{"formula": "B4N2PAs", "sg": "No. 156", "xc": "PET-OMat-S (machine-learned potential)", "lowest zone-centre optic mode frequency (negative when imaginary) [cm-1]": 129.6}
{"formula": "LiCaScF6", "sg": "No. 143", "xc": "DFT-PBEsol", "lowest zone-centre optic mode frequency (negative when imaginary) [cm-1]": 136.9, "average high-frequency dielectric constant": 2.653, "mean long-wavelength refractive index": 1.629, "extraordinary minus ordinary refractive index": 0.028}
{"formula": "Ag3Mg2BiO6", "sg": "No. 12", "xc": "DFT-HSE06", "lowest zone-centre optic mode frequency (negative when imaginary) [cm-1]": 77.93}
{"formula": "Sr2IrCoSi2", "sg": "No. 115", "xc": "optB88-vdW", "lowest zone-centre optic mode frequency (negative when imaginary) [cm-1]": 103.5}
{"formula": "CsTl2NbSe4", "sg": "I-42m", "case": "on the lattice of RbTl2NbSe4", "xc": "DFT-r2SCAN", "lowest zone-centre optic mode frequency (negative when imaginary) [cm-1]": 24.27, "average high-frequency dielectric constant": 6.095, "mean long-wavelength refractive index": 2.469, "extraordinary minus ordinary refractive index": -0.383}
{"formula": "CsCuF5", "sg": "C2/m", "case": "on the lattice of CsAgF5", "xc": "DFT-PBEsol", "lowest zone-centre optic mode frequency (negative when imaginary) [cm-1]": 31.56}
{"formula": "ordered GaAs0.8Sb0.2", "sg": "No. 8", "xc": "GFN1-xTB (tight binding)", "lowest zone-centre optic mode frequency (negative when imaginary) [cm-1]": 36.34}
{"formula": "Li2TlAsS4", "sg": "No. 121", "xc": "PET-OMat-S (machine-learned potential)", "lowest zone-centre optic mode frequency (negative when imaginary) [cm-1]": 50.36}